DFT results

r2SCAN+rVV10 run on C₉H₁₀O₂ [P2₁, no. 4] finished: number of electrons in occupied 2p states per C atom = 2.8, C 2p-band center vs. VBM (occupied states) = -4.24 eV, number of electrons in occupied 1s states per H atom = 0.7, H 1s-band center vs. VBM (occupied states) = -5.20 eV, number of electrons in occupied 2p states per O atom = 4.7, O 2p-band center vs. VBM (occupied states) = -4.31 eV
r2SCAN+rVV10 run on Rb₂CdAsH [P2₁/m, no. 11] finished: number of electrons in occupied 4p states per Rb atom = 6.0, Rb 4p-band center vs. VBM (occupied states) = -11.67 eV, number of electrons in occupied 4d states per Cd atom = 10, Cd 4d-band center vs. VBM (occupied states) = -8.39 eV, number of electrons in occupied 4s states per As atom = 1.8, As 4s-band center vs. VBM (occupied states) = -9.21 eV
r²SCAN run on ZrSnSb [Fddd, no. 70] finished: number of electrons in occupied 4d states per Zr atom = 3.2, E_F-referenced center of mass of the occupied Zr 4d partial DOS = -1.73 eV, number of electrons in occupied 5s states per Sn atom = 1.5, E_F-referenced center of mass of the occupied Sn 5s partial DOS = -6.91 eV, number of electrons in occupied 5p states per Sn atom = 2.5, E_F-referenced center of mass of the occupied Sn 5p partial DOS = -2.28 eV
r2SCAN+rVV10 run on C6H5FN2O [P21/c] finished: number of electrons in occupied 2p states per N atom = 3.4, N 2p-band center vs. VBM (occupied states) = -4.10 eV, number of electrons in occupied 2p states per F atom = 5.3, F 2p-band center vs. VBM (occupied states) = -6.19 eV
r²SCAN run on Th2PtP2 [P63/mmc] finished: number of electrons in occupied 6d states per Th atom = 2.8, E_F-referenced center of mass of the occupied Th 6d partial DOS = -3.08 eV, number of electrons in occupied 5f states per Th atom = 0.5, E_F-referenced center of mass of the occupied Th 5f partial DOS = -2.40 eV, number of electrons in occupied 5d states per Pt atom = 8.8, E_F-referenced center of mass of the occupied Pt 5d partial DOS = -4.40 eV
r2SCAN+U run on MgTi₂O₄ [Imma, no. 74] finished: number of electrons in occupied 3d states per Ti atom = 2.2, Ti 3d-band center vs. VBM (occupied states) = -3.60 eV, number of electrons in occupied 2p states per O atom = 5.1, O 2p-band center vs. VBM (occupied states) = -5.23 eV
r²SCAN run on Pt₁₄AgSb [Cmmm, no. 65] finished: number of electrons in occupied 5d states per Pt atom = 9.0, E_F-referenced center of mass of the occupied Pt 5d partial DOS = -3.24 eV, number of electrons in occupied 4d states per Ag atom = 9.8, E_F-referenced center of mass of the occupied Ag 4d partial DOS = -4.90 eV, number of electrons in occupied 5s states per Sb atom = 1.6, E_F-referenced center of mass of the occupied Sb 5s partial DOS = -10.47 eV
r²SCAN run on Ba₂LaAg₅O₆ [C2/m, no. 12] finished: number of electrons in occupied 4d states per Ag atom = 9.8, Ag 4d-band center vs. VBM (occupied states) = -3.06 eV, number of electrons in occupied 5p states per Ba atom = 5.9, Ba 5p-band center vs. VBM (occupied states) = -11.23 eV, number of electrons in occupied 5d states per La atom = 1.3, La 5d-band center vs. VBM (occupied states) = -2.45 eV
r²SCAN run on Y3Zn11 [Immm] finished: number of electrons in occupied 4d states per Y atom = 2.9, E_F-referenced center of mass of the occupied Y 4d partial DOS = -2.12 eV, number of electrons in occupied 3d states per Zn atom = 10, E_F-referenced center of mass of the occupied Zn 3d partial DOS = -7.50 eV
r²SCAN run on TaPt₁₄Cu [P4/mmm, no. 123] finished: number of electrons in occupied 5d states per Ta atom = 3.7, E_F-referenced center of mass of the occupied Ta 5d partial DOS = -4.04 eV, number of electrons in occupied 5d states per Pt atom = 8.9, E_F-referenced center of mass of the occupied Pt 5d partial DOS = -3.47 eV, number of electrons in occupied 3d states per Cu atom = 9.7, E_F-referenced center of mass of the occupied Cu 3d partial DOS = -2.24 eV
r²SCAN run on BiMoO₄F [P2₁/c, no. 14] finished: number of electrons in occupied 6s states per Bi atom = 1.8, Bi 6s-band center vs. VBM (occupied states) = -7.60 eV, number of electrons in occupied 6p states per Bi atom = 1.0, Bi 6p-band center vs. VBM (occupied states) = -4.22 eV, number of electrons in occupied 4d states per Mo atom = 3.4, Mo 4d-band center vs. VBM (occupied states) = -4.04 eV
r2SCAN+rVV10 run on C10H10Cl2N2 [C2/c] finished: number of electrons in occupied 2p states per C atom = 2.7, C 2p-band center vs. VBM (occupied states) = -5.23 eV, number of electrons in occupied 1s states per H atom = 0.6, H 1s-band center vs. VBM (occupied states) = -6.34 eV, number of electrons in occupied 2p states per N atom = 3.2, N 2p-band center vs. VBM (occupied states) = -6.78 eV
r²SCAN run on YZn2Sn2 [Cmcm] finished: number of electrons in occupied 4d states per Y atom = 2.5, E_F-referenced center of mass of the occupied Y 4d partial DOS = -2.45 eV, number of electrons in occupied 3d states per Zn atom = 10, E_F-referenced center of mass of the occupied Zn 3d partial DOS = -7.95 eV, number of electrons in occupied 5s states per Sn atom = 1.5, E_F-referenced center of mass of the occupied Sn 5s partial DOS = -7.45 eV
r2SCAN+rVV10 run on La₈Si₃Sb₃ [C2, no. 5] finished: number of electrons in occupied 5s states per Sb atom = 1.5, E_F-referenced center of mass of the occupied Sb 5s partial DOS = -9.28 eV, number of electrons in occupied 5p states per Sb atom = 3.6, E_F-referenced center of mass of the occupied Sb 5p partial DOS = -2.55 eV
r²SCAN run on MnPd7Sb2Te2 [I4/mmm] finished: number of electrons in occupied 5p states per Sb atom = 3.2, E_F-referenced center of mass of the occupied Sb 5p partial DOS = -3.35 eV, number of electrons in occupied 5s states per Te atom = 1.8, E_F-referenced center of mass of the occupied Te 5s partial DOS = -11.60 eV, number of electrons in occupied 5p states per Te atom = 4.1, E_F-referenced center of mass of the occupied Te 5p partial DOS = -3.39 eV
r²SCAN run on W₂CuAl₅ [P4/mmm, no. 123] finished: number of electrons in occupied 5d states per W atom = 5.5, E_F-referenced center of mass of the occupied W 5d partial DOS = -2.57 eV, number of electrons in occupied 3d states per Cu atom = 9.7, E_F-referenced center of mass of the occupied Cu 3d partial DOS = -3.40 eV, number of electrons in occupied 3p states per Al atom = 2.2, E_F-referenced center of mass of the occupied Al 3p partial DOS = -4.41 eV
r²SCAN run on Y₃AgIn₃Ge₂ [P6̄2m, no. 189] finished: number of electrons in occupied 4d states per Y atom = 2.1, E_F-referenced center of mass of the occupied Y 4d partial DOS = -2.43 eV, number of electrons in occupied 4d states per Ag atom = 9.7, E_F-referenced center of mass of the occupied Ag 4d partial DOS = -5.87 eV, number of electrons in occupied 5s states per In atom = 1.1, E_F-referenced center of mass of the occupied In 5s partial DOS = -6.14 eV
r2SCAN+U run on Fe₄OF₇ [Cmc2₁, no. 36] finished: number of electrons in occupied 3d states per Fe atom = 6.0, Fe 3d-band center vs. VBM (occupied states) = -4.18 eV, number of electrons in occupied 2p states per O atom = 5.2, O 2p-band center vs. VBM (occupied states) = -3.61 eV, number of electrons in occupied 2p states per F atom = 5.7, F 2p-band center vs. VBM (occupied states) = -5.63 eV
r²SCAN run on YMg6Ni6 [Immm] finished: number of electrons in occupied 4d states per Y atom = 2.6, E_F-referenced center of mass of the occupied Y 4d partial DOS = -2.02 eV, number of electrons in occupied 3d states per Ni atom = 9.0, E_F-referenced center of mass of the occupied Ni 3d partial DOS = -1.58 eV
r2SCAN+U run on BiMn₂O₂(AsO₄) [Pnma, no. 62] finished: number of electrons in occupied 4s states per As atom = 0.5, As 4s-band center vs. VBM (occupied states) = -10.08 eV, number of electrons in occupied 4p states per As atom = 1.2, As 4p-band center vs. VBM (occupied states) = -6.41 eV, number of electrons in occupied 2p states per O atom = 5.1, O 2p-band center vs. VBM (occupied states) = -3.99 eV
r2SCAN+U run on Sr₃CaCu₂O₆ [Cm, no. 8] finished: number of electrons in occupied 3d states per Cu atom = 9.3, Cu 3d-band center vs. VBM (occupied states) = -4.01 eV, number of electrons in occupied 2p states per O atom = 5.3, O 2p-band center vs. VBM (occupied states) = -2.19 eV
r²SCAN run on Ba₂PdPt₃As₄ [P4̄m2, no. 115] finished: number of electrons in occupied 5p states per Ba atom = 6.0, E_F-referenced center of mass of the occupied Ba 5p partial DOS = -13.11 eV, number of electrons in occupied 4d states per Pd atom = 9.3, E_F-referenced center of mass of the occupied Pd 4d partial DOS = -2.94 eV, number of electrons in occupied 5d states per Pt atom = 9.0, E_F-referenced center of mass of the occupied Pt 5d partial DOS = -3.50 eV
r²SCAN run on Ni₄RuGa₅ [P4/mmm, no. 123] finished: number of electrons in occupied 4p states per Ga atom = 2.3, E_F-referenced center of mass of the occupied Ga 4p partial DOS = -4.68 eV
r2SCAN+rVV10 run on Ra4Hf3S10 [I4/mmm] finished: number of electrons in occupied 5d states per Hf atom = 2.7, number of electrons in occupied 3p states per S atom = 5.0, S 3p-band center vs. VBM (occupied states) = -2.16 eV